Calculated properties

Calculations on Ca2 Rh3 Si1 [No. 166] with DFT (r2SCAN) yield a volume of 17 Å³ per atom.
With DFT (r2SCAN), we obtain for As2 Au1 Sb1 [No. 160] a ρλ product along the least favorable axis of 8.69 ×10⁻¹⁶ Ω m².
With DFT (r2SCAN), we obtain for hexagonal FeGe a Fe RMS displacement per axis at 0 K of 0.040 Å and a Ge RMS displacement per axis at 0 K of 0.041 Å.
Calculations on a β-Ga2O3/β-Al0.25Ga1.75O3 heterostructure, (−201) orientation, at the in-plane lattice constant of β-Al1.5In0.5O3 with a dielectric-dependent hybrid+SOC (remark: this method failed a lab check: barrier for holes) yield a valence-band edge of β-Ga2O3 above that of β-Al0.25Ga1.75O3 of 0.012 eV.
Calculations on Br1 Cu1 Hg1 Se1 [No. 51] with r²SCAN+rVV10 yield a rate of change of the band gap with pressure of 65.1 meV/GPa, a calculated volumetric deformation potential of the energy gap of -2.38 eV, a calculated volume deformation potential of the minimum direct band gap of -2.38 eV and a bulk modulus B of 36.6 GPa.
Calculations on Cr3 N2 [No. 139] with DFT (r2SCAN) yield a magnetization M of 0.4 μB per atom.
Calculations on a substitutional Sb impurity at the Ir site in A15 Nb3Ir (Sb doping level: 25%) with PBEsol+DMFT yield a maximum PM-phase persistent d-shell moment of 0.108 μB and a largest instantaneous d-shell magnetic moment of 1.734 μB.
With DFT (r2SCAN), we obtain for Ir1 Ni1 Ru1 V1 [No. 47] (remark: metallic, and in good metals electrons carry most of the heat) a B/G of 1.82, a longitudinal sound velocity v_L of 6.25 km/s, a v_t of 3.52 km/s, a Debye-averaged speed of sound of 3.91 km/s, a characteristic Debye temperature Θ of 499 K and a κ_L,min of 1.4 W/m·K.
Calculations on Ag2 Br8 Pu1 [No. 12] with r²SCAN+rVV10 yield an in-plane electron mass of 7.9 m_e, an electron DOS mass m_de of 8.5 m_e, an effective DOS N_c (T = 300 K) of 6.2e+20 cm⁻³, a splitting between the lowest CB and the next like-spin CB of 0.12 eV, a hole effective mass of 1.9 m_e and an in-plane m_h* of 1.4 m_e.
With PET-OMat-S (machine-learned potential), we obtain for Ba2Mg2BiSbH2 [P4mm] (1 + 1 superlattice) an elastic-constant Debye temperature T_D of 214.3 K.
Calculations on matteuccite (NaHSO4·H2O) with DFT (r2SCAN) yield an elastic modulus c46 of -1.6 GPa.
Calculations on HgCrTeO6 [C2/c] with DFT (r2SCAN) yield an effective mass of electrons of 13.00 m_e.